| Compound | Symmetry | Theory | Result | experiment |
|---|---|---|---|---|
| LaNi<sub>2</sub>B<sub>2</sub> | #15 | r2SCAN meta-GGA | G-modulus 52 GPa; modulus of elasticity 141 GPa | - |
| Tutton's salt Cs<sub>2</sub>Mn(SO<sub>4</sub>)<sub>2</sub>·6H<sub>2</sub>O | - | r2SCAN+U | G-modulus 8.8 GPa; modulus of elasticity 23.6 GPa; Poisson's coefficient ν 0.34; crystallographic density D<sub>x</sub> 2.78 g cm⁻³; bulk modulus −V(∂P/∂V) 24.8 GPa; universal elastic anisotropy (A<sub>U</sub>) 0.80 | density 2.763 g/cm³ (Tutton salt, X-ray density) |
| Li4Ba3Sb4 | Immm | r2SCAN+rVV10 | G-modulus 26.3 GPa; modulus of elasticity 63.1 GPa; Poisson's coefficient ν 0.20; crystallographic density D<sub>x</sub> 4.90 g cm⁻³; bulk modulus −V(∂P/∂V) 34.4 GPa; universal elastic anisotropy (A<sub>U</sub>) 0.38 | - |
| TiPt<sub>5</sub>Si | #123 | r2SCAN meta-GGA | G-modulus 104 GPa; modulus of elasticity 273 GPa | - |
| ThIrSb | Pnma | r2SCAN meta-GGA | G-modulus 52 GPa; modulus of elasticity 138 GPa | - |
| TaFe<sub>2</sub>B<sub>4</sub> | #71 | r2SCAN meta-GGA | G-modulus 203 GPa; modulus of elasticity 480 GPa; Poisson's coefficient ν 0.18; crystallographic density D<sub>x</sub> 9.23 g cm⁻³; bulk modulus −V(∂P/∂V) 252 GPa; universal elastic anisotropy (A<sub>U</sub>) 0.08 | - |
| Mn<sub>3</sub>Ru<sub>6</sub>Sn<sub>2</sub>Sb | #164 | r2SCAN meta-GGA | G-modulus 110 GPa; modulus of elasticity 280 GPa | - |
| SrAg6In2 | P4/mmm | r2SCAN meta-GGA | G-modulus 17.4 GPa; modulus of elasticity 47.9 GPa; Poisson's coefficient ν 0.37; crystallographic density D<sub>x</sub> 8.09 g cm⁻³; bulk modulus −V(∂P/∂V) 60.8 GPa; universal elastic anisotropy (A<sub>U</sub>) 3.8 | - |